At the DFT (r2SCAN) level, full-Heusler Fe2NbAl (space group No. 225) shows a unit-cell volume (16 atoms) of 202.9 Å³ and a volume per atom of 12.68 Å³.